DFT results

| Compound | Symmetry | Functional | Result |
|---|---|---|---|
| scheelite-type caesium pertechnetate | - | HSE | volume of the conventional unit cell 527.6 Å³; number of formula units Z 4 |
| orthorhombic MgPd5Pt2 | Pbam | r²SCAN | volume of the conventional unit cell (16 atoms) 241.0 Å³ |
| orthorhombic NaInTe2 | Pna21 | r²SCAN+rVV10 | volume of the conventional unit cell (16 atoms) 605.6 Å³; volume per atom 37.85 Å³ |
| hexagonal CsLiS | P63/mmc | GGA-PBEsol | volume of the conventional unit cell (6 atoms) 160.6 Å³; volume per atom 26.77 Å³ |
| rhombohedral Pb4SnS2Te3 | R-3m | MACE-MPA-0 (machine-learned potential) | volume of the conventional unit cell (hexagonal axes, 30 atoms) 943.5 Å³; volume per atom 31.45 Å³ |
| monoclinic Mg2Cd2Hg2Te5S | C2 | r²SCAN | volume of the conventional unit cell 787.4 Å³; number of formula units Z 2; volume per atom 32.81 Å³ |
| Al2PAs | P3m1 | PBE+D3 | volume of the conventional unit cell (4 atoms) 87.53 Å³; volume per atom 21.88 Å³ |
| monoclinic Ba8AlSn2 | C2/m | r²SCAN | volume of the conventional unit cell (22 atoms) 1023 Å³; volume per atom 46.48 Å³ |
| tetragonal tantalum oxide tribromide | P42/mnm | r²SCAN | volume of the conventional unit cell 553.6 Å³; number of formula units Z 4; volume per atom 27.68 Å³ |
| orthorhombic ordered In0.75Al0.25N | Pmmm | GGA-PBEsol | volume of the conventional unit cell (8 atoms) 94.85 Å³ |
| trigonal Ba3OS2 | P-3m1 | r²SCAN | volume of the conventional unit cell 171.8 Å³; number of formula units Z 1 |
| monoclinic GaSn11 | Cm | LDA | volume of the conventional unit cell 608.8 Å³; number of formula units Z 2; volume per atom 25.37 Å³ |
| monoclinic BiSbSe3 | P21/m | r²SCAN+rVV10 | volume of the conventional unit cell 564.6 Å³; number of atoms in the cell 20; volume per atom 28.23 Å³ |
| trigonal Ni2AlSi2 | P-3m1 | MACE-MPA-0 (machine-learned potential) | volume of the conventional unit cell 63.49 Å³; number of formula units Z 1 |
| monoclinic MnTi3GeO10 | C2/m | r²SCAN+U | volume of the conventional unit cell (Z = 4) 661.2 Å³ |
| LiLaSn | Pnma | GGA-PBEsol | volume of the conventional unit cell 307.1 Å³; number of formula units Z 4 |